Calculated properties

When tetragonal BaZrN$_{2}$ [P4/nmm, tetragonal] is calculated with Boltzmann equation in r2SCAN, the coherence fraction κ$_{C}$/(κ$_{P}$ + κ$_{C}$) at 300 K from r2SCAN BTE calculations is 3.60 %, the lattice thermal conductivity anisotropy ratio κ$_{max}$/κ$_{min}$ at 300 K (BTE, r2SCAN) is 1.78, the lattice thermal conductivity along the least conductive direction at 300 K (BTE, r2SCAN) is 3.20 W m-1 K-1, the r2SCAN BTE mode-averaged phonon linewidth normalized by frequency at 300 K is 2.16 % and the average lattice thermal conductivity at 300 K from the Boltzmann transport equation with r2SCAN is 4.86 W m-1 K-1.
When MgB2C2 [Pnnm] is calculated with Boltzmann equation in r2SCAN, the coherence fraction κ$_{C}$/(κ$_{P}$ + κ$_{C}$) at 300 K from r2SCAN BTE calculations is 0.58 %, the lattice thermal conductivity anisotropy ratio κ$_{max}$/κ$_{min}$ at 300 K (BTE, r2SCAN) is 6.65, the lattice thermal conductivity along the least conductive direction at 300 K (BTE, r2SCAN) is 12.34 W m-1 K-1, the r2SCAN BTE mode-averaged phonon linewidth normalized by frequency at 300 K is 0.85 %, the average lattice thermal conductivity at 300 K from the Boltzmann transport equation with r2SCAN is 48.94 W m-1 K-1 and the isotropically averaged lattice contribution to the thermal conductivity for a crystallite size of 20 nm at 300 K (DFT, r2SCAN) is 19.9 W m-1 K-1.